Calculated properties

[r2SCAN] Y(SeO4)F (C2/m, No. 12), at 300 kelvin: third- to second-order force ratio F_3/F_2 in percent at classical thermal displacements = 15
[r2SCAN with HSE06 band edges] Y3CuGeS7 (P63), Al on Ge's site, in the growth that favours it most (remark: further charges may be stable): formation energy (E_F = E_g/2) = -0.18 eV
[r2SCAN] ordered Li3Mg1.5Zn0.5 (P21/m, No. 11): Re ε_r at 633 nm wavelength = -12, imaginary relative permittivity (2nk) at 633 nm = 13
[r2SCAN+rVV10] orthorhombic ScGe2(010)/tetragonal MnGa(110): work per unit area to separate the interface into two free surfaces = 2.68 J m⁻², d_min (film–substrate) = 2.64 angstrom, work function of ScGe2 minus that of MnGa = 0.652 eV
[r2SCAN] Zr3Zn3C (Fd-3m, No. 227): CIELAB lightness L* = 76, color coordinate a* = -1, b* = 8, chroma (C*_ab) = 8
[r2SCAN] Ta2N (P-31m, No. 162), (20-21) surface: workfunction = 3.6 eV
[r2SCAN+SOC] Na4P2S6 (C2/m, No. 12), p-type conduction: maximum PF/τ at 300 K = 10 ×10¹⁰ W/(m K² s), maximum PF/τ at 600 K = 20 ×10¹⁰ W/(m K² s), maximum PF/τ at 900 K = 26 ×10¹⁰ W/(m K² s)
[r2SCAN and r2SCAN+rVV10] Ca2MgBi2 (Cmc21, No. 36): low-frequency dielectric constant = 19
[r2SCAN+U] double perovskite La2FeCrO6 (P21/c, No. 14): slope of E_g versus pressure = 0.9 meV/GPa, calculated band gap volume deformation potential = -0.16 eV, calculated V(∂E_g^dir/∂V) = 0.00 eV, fractional change in magnetic moment per fractional change in volume = 0.22, bulk modulus B = 179 GPa
[r2SCAN+rVV10] cubic TiN(100)/tetragonal Bi2OS2(001) (remark: this method failed a lab check: work of separation): work per unit area to separate the interface into two free surfaces = 0.747 J m⁻²
[r2SCAN] Ru2CrAl (P4/mmm, No. 123): partial DOS of Ru 4d states at E_F per eV and Ru atom = 0.89, partial DOS of Cr 3d states at E_F per eV and Cr atom = 1.56, partial DOS of Al 3p states at E_F per eV and Al atom = 0.20
[r2SCAN] Lu2SnC (R-3m, No. 166): mean atomic volume = 21 Å³ per atom
[PET-OMAD-S (machine-learned potential)] Hg6ZnS2Se5 (R3m, No. 160): mean atomic volume = 27 Å³ per atom
[r2SCAN] Sr2CaSi2 (Immm, No. 71): mean atoms-in-molecules (AIM) charge on Sr = 1.28 e, mean atoms-in-molecules (AIM) charge on Ca = 1.28 e, mean atoms-in-molecules (AIM) charge on Si = -1.92 e
[r2SCAN+U, at the ground state's structure] RbLuO2 (P63/mmc, No. 194): Ce(III) 5d level depth below E_C (est.) = 0.53 eV
[HSE06] rhombohedral BiFeO3: HSE06 maximum zone-center phonon frequency without the non-analytical term correction = 674 cm^-1, HSE06-calculated scattering efficiency S of the strongest Raman band above 50 cm⁻¹ = 799.7 10⁻⁹ per cm and steradian, total Raman scattering efficiency above 50 cm⁻¹ (HSE06, LO modes excluded) = 3057.4 10⁻⁹ per cm and steradian, HSE06 area fraction of the strongest peak in the Raman spectrum = 26 %; vs experiment: highest zone-centre phonon = 598.84 cm⁻¹ (R3c, E mode, highest Raman-active mode)
[HSE06] Rb3NpSb3Se8 (R-3m, No. 166): calculated minimum direct band gap = 1.52 eV
[r2SCAN+rVV10] K2NbBr4Cl2 (C2/m, No. 12): ΔE to next VB (same spin) = 1.54 eV
[r2SCAN] BaHf15O31 (P1): heat of formation = -3.7 eV per atom
[HSE06] ordered Hf0.875Zr0.125O2 (P-1, No. 2), negative charge carriers (e⁻): Seebeck coefficient at 600 K and a carrier concentration of 1e+18 cm⁻³ = -662 μV/K, Seebeck coefficient at 600 K and a carrier concentration of 1e+19 cm⁻³ = -464 μV/K, Seebeck coefficient at 600 K and a carrier concentration of 1e+20 cm⁻³ = -269 μV/K, Seebeck coefficient at 600 K and a carrier concentration of 1e+21 cm⁻³ = -92 μV/K
[r2SCAN+rVV10] In2VTe4 (P-3m1, No. 164), at 600 kelvin: a-axis κ_ph within one 100 nm crystallite = 2.5 W/m-K, lattice contribution to the thermal conductivity along b within one grain of size 100 nm = 2.5 W/m-K, lattice contribution to the thermal conductivity along c within one grain of size 100 nm = 0.36 W/m-K
[TPSS] SrAlF6 (Fm-3m, No. 225): average DOS within approximately ±0.2 eV of the Fermi level = 1.702 states/eV per atom
[r2SCAN with HSE06 band edges] Sr7GeN6 (Pbcn, No. 60), Ge antisite on the N site, 8d site (0.04, 0.4, 0.36) (remark: further charges may be stable): emission bandwidth at 300 K for hole capture by a center of charge -1 = 0.36 eV
[HSE06] cubic Mg2Si, Li interstitial: (0/+) charge transition level above the VBM = 0.56 eV, (0/+) charge transition level below the CBM = 0.00 eV